* ZnMoO$_4$ (No. 14): r²SCAN O rms displacement from equilibrium along a, ⟨u_a²⟩^(1/2), at 298 K 0.130 angstrom, b-axis RMS displacement of O at 298 K 0.122 angstrom, rms displacement of O along c at 298 K 0.141 angstrom
* CaMg$_2$S$_3$ (No. 164), (11-20)-oriented surface, 9.4 Å film: PET-MAD-S 1.6 (machine-learned potential) γ$_{surf}$ 1.02 J/m2
* orthorhombic AgGaS$_2$, native Ga interstitial, in the growth that favours it most: r2SCAN with HSE06 band edges (remark: further charges may be stable) energy of formation for net charge +2 with the electron chemical potential at the VBM 0.30 eV, energy of formation for net charge +1 with the electron chemical potential at the VBM 0.78 eV, energy of formation for net charge 0 with the electron chemical potential at the VBM 3.13 eV
* Cs$_2$CeInBr$_6$ (No. 59): r2SCAN+U formation enthalpy -1.87 eV/atom
* CaAuAl$_6$ (No. 123): PBEsol formation enthalpy -0.28 eV/atom
* BaCu$_2$Ga$_2$ (No. 139), (103)-oriented surface: r²SCAN work function 3.08 eV
* Y$_4$CoSe$_3$ (No. 13): r²SCAN m* of holes at 6° from the a-axis 1.2 m₀, m$_h$* along b 1.5 m₀, hole effective mass at 6 degrees from the direction perpendicular to the ab plane 2.9 m₀
* a-Al$_{0.5}$Si$_{0.5}$O$_{1.55}$N$_{0.13}$: r2SCAN+rVV10 (remark: a learned potential made the glass; this method failed its lab check; its conductivities tend to be low) thermal conductivity at 100 K from Allen-Feldman theory 0.489 W/(m K), thermal conductivity at 150 K from Allen-Feldman theory 0.724 W/(m K), thermal conductivity at 200 K from Allen-Feldman theory 0.897 W/(m K), thermal conductivity at 250 K from Allen-Feldman theory 1.02 W/(m K), thermal conductivity at 400 K from Allen-Feldman theory 1.24 W/(m K), thermal conductivity at 500 K from Allen-Feldman theory 1.32 W/(m K)
* tetragonal WO$_3$(001)/triclinic HfZrO$_4$(001) [baddeleyite (001)] heterostructure: r2SCAN+rVV10 with HSE06 band edges VBO (WO$_3$ − HfZrO$_4$) -0.752 eV, CBO (WO$_3$ − HfZrO$_4$) -4.46 eV
* FePd2Cu (P4/mmm), +1.5% uniaxial strain along [001]: EAM (force field) softest optical mode frequency at q = 0 (negative if unstable) 97.62 cm⁻¹
* alpha-Al2O3 (R-3c), C on Al's site next to N on O's site: HSE06 (remark: C_Al–N_O(+4) has rearranged away from the named sites; N_O(+4) may not be converged) E$_{bind}$ (positive = bound) for E$_F$ at the VBM 1.71 eV
* SnNb$_3$S$_6$ (No. 193): r²SCAN free-carrier plasma frequency 2.24 eV, √⟨v_F²⟩ 3.77 ×10⁵ m/s, electrical resistivity times electron MFP 37.8 ×10⁻¹⁶ Ω m², minimum plasma frequency 0.49 eV, largest principal value of ω$_p$ 2.72 eV, ρ$_{0λ}$ along the best axis 25.6 ×10⁻¹⁶ Ω m²
* KTl2CrF6 (Fm-3m): r2SCAN+U effective DOS N$_v$ (T = 300 K) 2.6e+21 per cm³, separation of the two highest valence bands in the VBM spin channel 0.00 eV, absolute energy difference between the majority- and minority-spin VBMs 1.59 eV
* WRuRhIr (No. 47): r²SCAN ε$_2$ at 3 eV excluding the intraband (Drude) term 33, ε$_2$ at 5 eV excluding the intraband (Drude) term 11
* SnSeS (No. 186): r2SCAN+rVV10 E$_{hull}$ 15 meV per atom, cohesive energy 3.55 eV/atom, theoretical density 5.13 g/cm^3, DFT+SOC formation energy -0.462 eV/atom
* Cu2ZnSnS4 (I-42m), +3% uniaxial strain along [100]: PBEsol energy relative to the unstrained structure 2.776 meV per atom, applied uniaxial stress (σ > 0 for tension) 1.596 GPa
* CrFe$_2$Rh$_3$ (No. 65), (010)-oriented surface, 11.2 Å film: PBEsol+DMFT maximum PM-phase persistent d-shell moment 2.907 μ_B, maximum short-time (τ = 0) d-shell moment 3.360 μ_B
* Cs$_3$RbAg$_2$Sb$_2$ (No. 6): r2SCAN+rVV10 zz component of the Rb electric-field-gradient tensor in its principal axis system -1.36 ×10²¹ V/m², EFG asymmetry (Rb) 0.79, absolute value of the nuclear quadrupole coupling constant of rubidium 4.40 MHz, highest pure quadrupole resonance frequency of rubidium 2.42 MHz, zz component of the Ag electric-field-gradient tensor in its principal axis system -19.5 ×10²¹ V/m², EFG asymmetry (Ag) 0.01
* CaTeO$_4$ (No. 60): r²SCAN shear modulus 44.3 GPa, Young's modulus 115 GPa, Poisson's ratio σ 0.30, theoretical density 4.63 g/cm^3, bulk modulus (K) 91.7 GPa, universal elastic anisotropy (A$_U$) 0.72
* BaSe (No. 194): mTASK orientationally averaged effective hole mass (harmonic average) 0.641 m₀
* Nb$_6$In$_3$C$_4$ (No. 194): r²SCAN theoretical density 8.09 g/cm^3, formation energy with respect to competing phases 18 meV per atom, cohesive energy 6.39 eV/atom, total density of states (TDOS) at E$_F$ 0.35 per eV per atom
* defect chalcopyrite ZnGa2Te4 (I-4): r2SCAN+rVV10 theoretical density 5.64 g/cm^3, formation energy with respect to competing phases -17 meV per atom, cohesive energy 2.98 eV/atom; vs expt.: density 5.67 g/cm³ (defect chalcopyrite, structure uncertain)
* Li$_2$PbRuCl$_8$ (No. 2), ruthenium-99 Mössbauer spectra: r2SCAN+rVV10 chemical isomer shift of Ru relative to ruthenium metal -0.40 mm/s, eQV_zz(Ru) 1.19 mm/s, zz component of the Ru electric-field-gradient tensor in its principal axis system 15.4 ×10²¹ V/m², EFG asymmetry (Ru) 0.70
* Mo$_3$Os contact on SiGe(110): r²SCAN interfacial energy per unit area (γ$_{int}$) 0.81 J/m2